First-principles data

When SiSn in I-4 is calculated with GFN1-xTB (tight binding), the conventional cell volume (20 atoms) is 535.3 Å³ and the volume per atom is 26.77 Å³.
We ran r2SCAN on D022-ordered CrNi<sub>3</sub> and found that its conventional cell volume is 87.36 Å³ and its number of formula units Z is 2.
We ran r2SCAN on OsGaGe in P4/nmm and found that its conventional cell volume (Z = 2) is 97.62 Å³ and its volume per atom is 16.27 Å³.
When Cs<sub>2</sub>KRbS<sub>2</sub> in P-4m2, tetragonal is calculated with GAM, the conventional cell volume is 259.4 Å³ and the number of formula units Z is 1.
We ran SevenNet-0 (machine-learned potential) on SnC in P6<sub>3</sub>mc, hexagonal and found that its conventional cell volume is 131.4 Å³ and its number of formula units Z is 4.
We ran PBEsol on Ag<sub>2</sub>Zn<sub>4</sub>AlGaSe<sub>8</sub> in Amm2, orthorhombic and found that its conventional cell volume is 745.2 Å³ and its number of formula units Z is 2.
We ran vdW-DF-cx on TaNbMn in Imma and found that its conventional cell volume is 187.9 Å³ and its number of atoms in the cell is 12.
We ran PBEsol on Rb<sub>3</sub>Cd<sub>2</sub>Cl<sub>7</sub> in I4/mmm, tetragonal and found that its conventional cell volume (24 atoms) is 703.5 Å³.
When NiAuIn<sub>2</sub> in P-3m1, trigonal is calculated with r2SCAN, the conventional cell volume is 78.67 Å³, the number of atoms in the cell is 4 and the volume per atom is 19.67 Å³.
We ran PBEsol on CsPd<sub>2</sub>AlGe in P4/nmm, tetragonal and found that its conventional cell volume is 262.6 Å³, its number of formula units Z is 2 and its volume per atom is 26.26 Å³.
When LaH<sub>2</sub>Cl in P6/mmm, hexagonal is calculated with PBEsol, the conventional cell volume (Z = 1) is 80.99 Å³ and the volume per atom is 20.25 Å³.
When AgPbI<sub>3</sub> in Cmc2<sub>1</sub>, orthorhombic is calculated with rev-vdW-DF2, the conventional cell volume is 792.6 Å³ and the number of formula units Z is 4.
We ran MACE-MPA-0 (machine-learned potential) on MnNiAg2 in P4/mmm and found that its conventional cell volume is 62.15 Å³ and its number of formula units Z is 1.
When NiAg<sub>11</sub>Sn<sub>3</sub>Sb in Pm, monoclinic is calculated with MACE-MPA-0 (machine-learned potential), the conventional cell volume (Z = 1) is 304.4 Å³ and the volume per atom is 19.02 Å³.
When KAlTe<sub>2</sub> in I4/mcm, tetragonal is calculated with HSE06, the conventional cell volume is 525.8 Å³ and the number of atoms in the cell is 16.
When LiCaBi in P-62m, hexagonal is calculated with r2SCAN+rVV10, the conventional cell volume (9 atoms) is 235.1 Å³.
We ran PET-MAD-S 1.6 (machine-learned potential) on PbZnS<sub>2</sub> in R3m, rhombohedral and found that its conventional cell volume (hexagonal axes) is 291.3 Å³ and its number of formula units Z is 3.
When Hf<sub>3</sub>S<sub>5</sub>Te in R3, rhombohedral is calculated with r2SCAN+D3(BJ), the conventional cell volume (hexagonal axes, 27 atoms) is 653.0 Å³.
We ran r2SCAN on SrZrO<sub>3</sub> in Pnma, orthorhombic and found that its conventional cell volume (20 atoms) is 277.4 Å³ and its volume per atom is 13.87 Å³.
When Rh<sub>4</sub>As<sub>4</sub>SO<sub>3</sub> in Cm, monoclinic is calculated with MACE-MPA-0 (machine-learned potential), the conventional cell volume is 372.0 Å³ and the number of atoms in the cell is 24.
We ran PBEsol on PdCo<sub>7</sub>Si<sub>4</sub> in Pmm2, orthorhombic and found that its conventional cell volume is 130.9 Å³, its number of formula units Z is 1 and its volume per atom is 10.91 Å³.
We ran PBEsol on HfMoO<sub>4</sub> in I4<sub>1</sub>/amd, tetragonal and found that its conventional cell volume is 246.1 Å³ and its number of atoms in the cell is 24.
We ran PBEsol on Fe<sub>4</sub>Ni in I4/m, tetragonal and found that its conventional cell volume is 110.9 Å³ and its number of atoms in the cell is 10.
We ran r2SCAN on K<sub>2</sub>MgCdBr<sub>6</sub> in P2<sub>1</sub>/m, monoclinic and found that its conventional cell volume is 590.8 Å³ and its number of formula units Z is 2.